- SmAu₃Al₇(0001) slab [R3̄c, rhombohedral], top layer a half layer of Sm, then 3 Al: r2SCAN work function φ 3.91 eV
- LaWN₃ [Pmc2₁, orthorhombic]: r2SCAN CBM effective mass 0.39 m0
- Sb₂TeS₂ [R3m, rhombohedral], tellurium vacancy, under the most favorable growth conditions for the defect: r2SCAN+rVV10 with HSE06 band edges (remark: further charges may be stable) formation energy in the +2 charge state with the Fermi level at the valence band maximum -0.64 eV, formation energy in the +1 charge state with the Fermi level at the valence band maximum 0.24 eV, formation energy in the 0 charge state with the Fermi level at the valence band maximum 0.76 eV
- Al5N3As2 [I4/mmm]: r2SCAN ΔE_f -0.35 eV/atom
- Sc₃Ni₄Si₄ [Immm, orthorhombic]: r2SCAN plasma frequency ω_p 2.72 eV, rms electron group velocity at E_F 3.08 ×10⁵ m/s, resistivity–mean free path product (ρλ) 22.6 ×10⁻¹⁶ Ω m², ħω_p,min 2.01 eV, maximum Drude plasma frequency 3.32 eV, product of bulk resistivity and mean free path (ρ_0λ) along the optimal axis 16.9 ×10⁻¹⁶ Ω m²
- Ba₂CaGa₂As₄ [C2/m, monoclinic]: r2SCAN+rVV10 u_rms(Ba) along a at 298 K 0.108 Å, rms vibrational amplitude of Ba in the b direction at 298 K 0.107 Å, square root of the c-axis mean-square displacement (MSD) of Ba at 298 K 0.113 Å, u_rms(Ca) along a at 298 K 0.109 Å, rms vibrational amplitude of Ca in the b direction at 298 K 0.096 Å, square root of the c-axis mean-square displacement (MSD) of Ca at 298 K 0.099 Å
- ZnInGaTe2Se2 [C2]: r2SCAN+rVV10 a-axis electron effective mass 0.18 m0, m_e*[010] 0.24 m0, effective mass of electrons along the ab-plane normal 0.27 m0
- KFeAsF₆ [C2, monoclinic]: r2SCAN+U Curie-Weiss temperature θ_CW -0.43 K
- glassy Hf₀.₄₅Si₀.₂₈Mg₀.₁₈Ti₀.₀₉O₁.₈₂: r2SCAN+rVV10 (remark: a learned potential made the glass) constant-volume specific heat (harmonic approximation, 500 K) 0.478 J/g·K, constant-volume specific heat (harmonic approximation, 600 K) 0.499 J/g·K
- YTaB₄ [Pbam, orthorhombic]: r2SCAN ρ_calc 7.92 g/cc, ΔE vs. competing phases 96 meV/atom, cohesive energy per atom 6.81 eV/atom, total DOS at the Fermi energy 0.13 per eV per atom
- MgHgPtO₄ [Imma, orthorhombic]: r2SCAN energy above hull (E_hull) 0.0 meV/atom, cohesive energy per atom 4.00 eV/atom, ρ_calc 9.19 g/cc, energy of formation including the spin-orbit interaction -1.273 eV/atom
- Zn5SSe4 [I-4]: PET-MAD-S 1.6 (machine-learned potential) incompressibility 63 GPa
- ZrNb₇In₂₀ [Cmcm, orthorhombic]: r2SCAN ρ_calc 8.23 g/cc, ΔE vs. competing phases -1 meV/atom, cohesive energy per atom 3.69 eV/atom, total DOS at the Fermi energy 0.47 per eV per atom
- CaZnO₂ [Pna2₁, orthorhombic]: r2SCAN electron polaron coupling constant α 1.49, electron polaron binding energy E_p 101 meV, electron effective mass including polaronic renormalisation 0.50 m0, Fröhlich α (holes) 5.09, E_b (hole polaron) 367 meV, average LO phonon energy 67 meV
- Na2Sr2Tl [I4/mmm]: r2SCAN ε_2^inter(0.5 eV) 67, ε_2^inter(0.75 eV) 30, ε_2^inter(1 eV) 21, ε_2^inter(1.25 eV) 11, ε_2^inter(1.5 eV) 7.5, ε_2^inter(2 eV) 4.6
- Mg4MnPd5 [P4/mmm]: LDA (remark: not the ground state) magnetization M 0.43 μB/atom
- ungemachite (K₃Na₈Fe(NO₃)₂(SO₄)₆·6H₂O): r2SCAN+U+rVV10 DOS effective mass m_d* of the conduction band 12 m0, effective density of states for electrons at T = 300 K 1.1e+21 cm^-3, CB1–CB2 separation within the CBM spin channel 0.09 eV, E_CBM(opposite spin) − E_CBM 1.65 eV, hole DOS mass m_dh 14 m0, effective DOS N_v (T = 300 K) 1.4e+21 cm^-3
- Zn₄SSe₂Te [Cmmm, orthorhombic]: r2SCAN lowest zone-centre optic mode frequency (negative when imaginary) -92.15 1/cm
- BaCu₂TiS₄ [I222, orthorhombic]: r2SCAN energy above hull (E_hull) 90 meV/atom, cohesive energy per atom 4.57 eV/atom, ρ_calc 3.96 g/cc
- Mn₂Au(110)/hexagonal CuI(101̄0) interface: r2SCAN+rVV10 with HSE06 band edges (remark: this method failed a lab check: a barrier's change between two metals on one substrate) Schottky barrier height for electrons 1.53 eV, Schottky barrier height for holes 1.07 eV
- amorphous Al2O3, P on Al's site: HSE06 (remark: this method missed its lab check; a learned potential made the glass) standard deviation over sites of the vertical charge transition level above the VBM, charge +1 to +2 0.52 eV, standard deviation over sites of the vertical charge transition level above the VBM, charge +1 to 0 0.38 eV, standard deviation over sites of the vertical charge transition level above the VBM, charge -1 to 0 0.30 eV
- Ba₂YBiO₆ [R3̄, rhombohedral]: r2SCAN O quadrupolar coupling constant C_Q (absolute value) 4.95 MHz, highest NQR transition frequency for O 1.48 MHz
- C₃H₁₂N₁₂O₂ [P1̄, triclinic]: r2SCAN+rVV10 energy above hull (E_hull) 367 meV/atom, cohesive energy per atom 3.98 eV/atom, ρ_calc 1.65 g/cc
- post-perovskite MgGeO₃ [Cmcm, orthorhombic]: r2SCAN median energy of optical excitations 11.62 eV